* orthorhombic ZrTaSi3S (space group No. 63): r2SCAN meta-GGA atomic volume 16.0 Å^3/atom
* fcc Ag(110)/orthorhombic Ti6Ge5(011): r2SCAN+rVV10 ideal work of separation (W_sep) 2.36 J/m2, smallest cross-interface atomic separation 2.60 Å, contact potential across the interface 0.391 eV
* LaPt4Sn12 (space group Im-3): r2SCAN meta-GGA average Bader charge of La 1.51 e, average Bader charge of Pt -1.26 e, average Bader charge of Sn 0.29 e
* tetragonal Ta4Nb3Zn (space group No. 123): r2SCAN meta-GGA real dielectric function ε1(633 nm) -6.6, imaginary permittivity ε″ at 633 nm 21
* tetragonal CaLa2Ta2N6 (space group No. 139): r2SCAN meta-GGA band gap pressure coefficient -5.0 meV/GPa, calculated band gap volume deformation potential 0.71 eV, calculated logarithmic volume derivative of the minimum direct bandgap 0.73 eV, inverse volume compressibility 144 GPa
* m-zirconia, La_Zr: HSE06 hybrid DFT (remark: the host may rearrange around La_Zr(+1); the host may rearrange around La_Zr(+2)) (+1/+2) CTL above the VBM 0.28 eV, (+1/+2) CTL below the CBM 4.93 eV
* rhombohedral BaCoC2O6 (space group No. 166), collinear AFM, moments changing sign from one (10-10) plane to the next: r2SCAN meta-GGA (remark: doubtful: the cells may be in different spin or electronic states, so their differences needn't come from the stated change) calculated electronic band gap 1.61 eV
* rhombohedral Cu2NiIrO6 (space group No. 146): r2SCAN+U magnetic polarization J 0.12 T, spin polarization P at the Fermi energy 100 %
* monoclinic LaNpO5 (space group No. 15): r2SCAN meta-GGA energy above the hull (EAH) 9 meV per atom, cohesive energy (E_coh) 6.33 eV per atom, density ρ 6.35 g/cm³, ΔHf (incl. SOC) -3.171 eV per atom
* tetragonal AgAl4 (space group No. 139), Li_Ag, substitution level 1/5: r2SCAN+rVV10 (remark: doubtful: it includes the strain energy of another functional's geometry) energy of substitution -0.52 eV
* monoclinic Ca3Ga2P4 (space group No. 15), (100) face, top layer half a layer of Ca, then P: r2SCAN meta-GGA mean in-plane tensile surface stress 0.6 N/m
* tetragonal TbPd2Ge2 (space group No. 139), pair of Ge_Pd and Pd_Ge antisite defects, charge: 0: r2SCAN meta-GGA total energy change on exchanging the positions of two nearby atoms 1.59 eV
* monoclinic NiRhCu3 (space group No. 9): r2SCAN+SOC Ni orbital moment for magnetization along the b axis 0.039 μB
* rhombohedral Zn4MnSe5 (space group No. 160): r2SCAN meta-GGA splitting between the top valence band and the next same-spin band 0.00 eV
* hexagonal Eu2AtBr3 (space group No. 186): r2SCAN+rVV10 shifted to the HSE06 gap ordinary index no at 589 nm (E ⊥ c) 1.96, refractive index at 589 nm for light polarized along c 1.86
* ScTi3Co2 (space group Pmc21): r2SCAN meta-GGA ΔEf -0.13 eV per atom
* orthorhombic Zr2CoAs (space group No. 38): r2SCAN meta-GGA bulk resistivity times mean free path along the axis where the product is largest 48.6 ×10⁻¹⁶ Ω m²
* rhombohedral CaLa2N (space group No. 166): r2SCAN+rVV10 reflectivity at 450 nm 23 %, reflectivity at 550 nm 43 %, reflectivity at 633 nm 54 %, reflectivity at 650 nm 56 %
* MoSCl3 (space group P-1), P substituting for S, 1 in 8: r2SCAN+rVV10 calculated maximum bandgap in the neighbourhood of the Fermi energy 0.573 eV, calculated E_LUMO − E_HOMO 0.322 eV
* Sr2Rh3As2 (space group C2/m): r2SCAN meta-GGA elastic modulus c11 123 GPa, elastic modulus c12 46.3 GPa, elastic modulus c13 40.5 GPa, elastic modulus c22 135 GPa, elastic modulus c23 68.3 GPa, elastic modulus c33 146 GPa
* orthorhombic K3TaTe2S2 (space group No. 42): r2SCAN+rVV10 energy above the hull (EAH) 31 meV per atom, cohesive energy (E_coh) 3.99 eV per atom, density ρ 3.78 g/cm³, ΔHf (incl. SOC) -1.200 eV per atom
* Ir2Co2PtAl5 (space group C2/m), neutral Al vacancy (next to 6 Al, 3 Co, 3 Ir and 2 Pt), 30-atom cell: BLYP near-Fermi-level density of states (DOS, window half-width ≈ 0.4 eV) 0.389 states/eV per atom
* tetragonal yttrium pyrogermanate, temperature: 300: Boltzmann equation in r2SCAN mean relative phonon linewidth at 300 K (r2SCAN) 1.9 %, ratio of coherence conductivity κc to total lattice thermal conductivity κL at 300 K (BTE with the r2SCAN functional) 14.45 %
* monoclinic CsCrV2O7 (space group No. 13): r2SCAN+U rms vibrational amplitude of cesium along a single axis at T = 298 K 0.120 Å, rms vibrational amplitude of chromium along a single axis at T = 298 K 0.067 Å, rms vibrational amplitude of vanadium along a single axis at T = 298 K 0.071 Å, rms vibrational amplitude of oxygen along a single axis at T = 298 K 0.089 Å